Calculated properties

crystal, symmetry, functional, remark, magnetic moment [μB per formula unit]
MgCdSe2, No. 33, DFT (r2SCAN), -, 0.00
RaBaTh2O6, No. 225, hybrid DFT (HSE06), -, 0.00
CrFeBAs, No. 31, DFT (PBE), doubtful; another spin order may be lower, 2.21
CuCd, No. 227, DFT (r2SCAN), -, 0.00
bismuth zinc titanate, No. 6, r2SCAN+rVV10, -, 0.00
RuCo2Ni2, No. 12, DFT (PBEsol), another spin order may be lower, 3.98
Mn3Si, Fm-3m, r2SCAN+rVV10, -, 7.08
Hf4WMn5, No. 123, optPBE-vdW, -, 0.00
MgNi4In, F-43m, DFT (PBE), -, 0.00
YSc2Al, No. 123, DFT (r2SCAN), -, 1.47
ScMnAs, No. 189, DFT (r2SCAN), -, 2.9
CuGeI3, No. 156, r2SCAN+rVV10, -, 0.00
Cd3FeGe2O8, Pmc21, PBE+U, another spin order may be lower, 4.00
LiVC2O6, No. 148, HSEsol, another spin order may be lower, 2.0
RuAsBr, No. 187, rev-vdW-DF2, another spin order may be lower, 1.65
CrPd6Cu2, No. 12, DFT (r2SCAN), -, 0.00